Computed values

| Crystal | Space group | Functional | Distance to the valence top of the other spin [eV] |
|---|---|---|---|
| U₂CeBa₃O₉ | P3m1, trigonal | r2SCAN+U | 0.46 |